{"compound": "SrNi2Fe(PO4)3", "space_group": "Imma", "method": "r2SCAN+U", "specific heat capacity at constant volume c_V (T = 298 K) [J/g·K]": 0.580}
{"compound": "Ba2CaCu2HgO6", "space_group": "P4/mmm", "method": "r2SCAN shifted to the HSE06 gap", "refractive index perpendicular to the c axis at 589 nm": 3.16, "refractive index for 589 nm light polarised parallel to the c-axis": 2.27}
{"compound": "InTa3S6", "space_group": "P63/mcm", "method": "DFT-r2SCAN", "In 5s PDOS per atom integrated over occupied states": 1.9, "DOS-weighted average of E − E_F over occupied In 5s states [eV]": -3.03, "In 5p PDOS per atom integrated over occupied states": 0.9, "Ta 5d PDOS per atom integrated over occupied states": 3.9, "S 3p PDOS per atom integrated over occupied states": 4.5, "DOS-weighted average of E − E_F over occupied S 3p states [eV]": -3.58}
{"compound": "RbZrVF7", "space_group": "Cmcm", "method": "r2SCAN+U", "effective hole mass parallel to b [m0]": 4.9, "m_h* along a [m0]": 16}
{"compound": "ScNiZnIn", "space_group": "F-43m", "method": "DFT-r2SCAN", "small-sphere absorption in water over the 400–700 nm range [μm²/μm³]": 14, "small-sphere absorption in water over the 700–1350 nm range [μm²/μm³]": 4.8}
{"compound": "Mg2Ag4Zn", "space_group": "Cmmm", "method": "DFT-r2SCAN", "spectral extent of optical hyperbolicity [eV]": 0.00, "average imaginary part of the interband relative permittivity (800–2500 nm)": 41}
{"compound": "CuSbS3(0001)", "space_group": "R-3", "system": "outermost layer 3 S, subsurface Cu", "method": "r2SCAN+rVV10", "γ_surf [J m⁻²]": 0.18}
{"compound": "Ti4ZnInN2", "space_group": "P-6m2", "system": "-3% uniaxial strain along [1-100], other dimensions held", "method": "DFT-r2SCAN", "remark": "without LO-TO splitting", "highest phonon wavenumber at q = 0 (without LO–TO splitting) [1/cm]": 636}
{"compound": "Ti4AlAsN2", "space_group": "P-6m2", "method": "DFT-PBEsol", "intrinsic resistivity at 300 K [μΩ·cm]": 38.1}
{"compound": "Gd2Ni2Al", "space_group": "Immm", "method": "DFT-r2SCAN", "Gd 5d PDOS per atom integrated over occupied states": 2.3, "DOS-weighted average of E − E_F over occupied Gd 5d states [eV]": -2.13, "Gd 4f PDOS per atom integrated over occupied states": 7.0, "DOS-weighted average of E − E_F over occupied Gd 4f states [eV]": -5.06, "Ni 3d PDOS per atom integrated over occupied states": 8.9, "DOS-weighted average of E − E_F over occupied Ni 3d states [eV]": -1.95}
{"compound": "Li4Zn(NH2)6", "space_group": "C2221", "method": "DFT-r2SCAN", "longitudinal piezoelectric e constant maximised over direction [C/m2]": 0.00, "max. longitudinal piezo coefficient d [pC/N]": 0.2, "maximum shear piezoelectric coefficient d [pC/N]": 2.1, "absolute value of the hydrostatic piezoelectric modulus d_h [pC/N]": 0.0, "piezoelectric voltage constant g_33 maximized over crystal orientation [mV m/N]": 3.5, "maximum k_t² [%]": 0.0}
{"compound": "NaLiSe", "space_group": "P4/nmm", "method": "PET-OMat-S+D3(BJ) (machine-learned potential)", "average volume per atom [Å³/atom]": 18.9}